Calculated properties

KSe3 (space group C2) / mBEEF / cell volume V 594.7 Å³ / number of formula units Z 4 / volume per atom 37.17 Å³
YTeI (space group Pmmn) / HSE06+D3 / cell volume (6 atoms) 235.2 Å³
SnCd3SeTe3 (space group R3m) / r2SCAN / cell volume (hexagonal axes) 857.1 Å³ / number of formula units Z 3 / volume per atom 35.71 Å³
In4As3Sb (space group Fmm2) / GFN1-xTB (tight binding) / cell volume (32 atoms) 949.4 Å³
Si3GeC4 (space group P-43m) / CHGNet 0.3.0 (machine-learned potential) / cell volume 86.78 Å³ / number of formula units Z 1 / volume per atom 10.85 Å³
RhBaAsF (space group P4/nmm) / PBE / volume of the conventional unit cell (Z = 2) 168.1 Å³
BaB2CrO6 (space group R-3) / PBE+U / unit cell volume (hexagonal axes, Z = 3) 372.6 Å³
Ir2Tm5 (space group C2/c) / r2SCAN / cell volume 690.2 Å³ / number of formula units Z 4
CuPt-ordered Ga2AsSb (space group R3m) / PBEsol / cell volume V (hexagonal axes) 307.1 Å³ / number of formula units Z 3
InAuCs2Cl6 (space group P4/mmm) / PET-OMAD-S (machine-learned potential) / unit-cell volume 283.9 Å³ / number of atoms in the cell 10
A15 V3Ga (space group Pm-3n) / revPBE+D3 / conventional cell volume (Z = 2) 102.7 Å³ / volume per atom 12.84 Å³
Ag7Sc (space group Fm-3m) / r2SCAN / cell volume V (32 atoms) 569.6 Å³
tetratantalum hafnium pentacarbide (HfTa4C5) (space group I4/m) / PET-OMat-S (machine-learned potential) / conventional cell volume (Z = 2) 228.9 Å³
WCrN2 (space group P6_3/mmc) / PBE (remark: doubtful) / volume of the conventional unit cell 74.66 Å³ / number of formula units Z 2
MgYAu2Zn2 (space group P-3m1) / PBEsol / unit cell volume 110.8 Å³ / number of atoms in the cell 6
MnTa (space group Cmmm) / PBE / cell volume (Z = 2) 58.90 Å³